Simulation summary

La2LuO6Y (space group P21/c) by MACE-MPA-0+D3(BJ) (machine-learned potential) -> min. optical phonon freq. at Γ (imag. as negative) 67.48 cm^-1
CdO4Zn3 (space group Pmn21), Li incorporated on the Zn sublattice (Li_Zn), site 4b, x/a = 0.25, y/b = 0.34, z/c = 0.5 by HSE06 -> acceptor ionization energy (0/-1) 0.14 eV, transition level ε(0/-1) measured down from the CBM 1.85 eV
Hf2ON2 (space group P1) by r2SCAN -> hole effective mass at 14° from [011] 1.3 mₑ, hole effective mass at 14° from [110] 3.2 mₑ, hole effective mass at 5° from [101] 7.4 mₑ
Br5ClCs2Sn (space group I4mm) by r²SCAN+rVV10 shifted to the HSE06 gap -> computed E_onset − Eg 0.49 eV, E_onset (direct absorption, α = 10/μm) 3.76 eV, direct absorption coefficient at 589 nm 0.00 per μm, maximum theoretical PV efficiency for a 0.5-micrometer-thick absorber (direct absorption only) 5.6 %
AgGaOS (space group P21/c), hole carriers by r²SCAN+SOC (remark: The undoped crystal's own electrons and holes change the coefficient by 10 μV/K or more up to 10¹⁸ per cm³ at 900 K, and the second set's often at heavier doping and lower temperature too. Those values hang on the gap, and on giving electrons and holes the same relaxation time. r2SCAN usually makes a gap too narrow. HSE06 gives these bands a gap of 1.91 eV) -> Seebeck coefficient α for a doping density of 1e+18/cm³ at 600 K 780 μV/K, Seebeck coefficient α for a doping density of 1e+19/cm³ at 600 K 582 μV/K, Seebeck coefficient α for a doping density of 1e+20/cm³ at 600 K 384 μV/K, Seebeck coefficient α for a doping density of 1e+21/cm³ at 600 K 187 μV/K
Br3Ge3S3Y2 (space group P-31m) by HSE06 -> computed minimum direct band gap 0.87 eV, computed band gap with SOC 0.79 eV
BaCu2Te2 (space group Pnma) by r²SCANh -> heat of formation -0.95 eV/atom
orthorhombic palladium disulfide, N incorporated on the S sublattice (N_S), at the allowed chemical potentials that minimize its formation energy by r²SCAN+rVV10 with HSE06 band edges -> formation energy ΔEf with the Fermi level at the center of the bandgap 3.15 eV